| formula | symmetry | method | formation energy per atom [eV per atom] |
|---|---|---|---|
| Sm4Mg14Ni3Cd3 | Pm | r2SCAN | -0.16 |
| HfBe2H2 | P6/mmm | rev-vdW-DF2 | -0.25 |
| SrIr2P2 | P3121 | PBE | -0.92 |
| Cs2AuCdSb | P63/mmc | r2SCAN | -0.44 |
| LaFe2P2 | I4/mmm | PBEsol | -1.08 |
| ScNi3CuH4 | Cm | r2SCAN | -0.21 |
| Sr2PdH5 | I4mm | r2SCAN | -0.53 |
| LiTl2VO4 | Cmc21 | r²SCAN+rVV10 | -1.95 |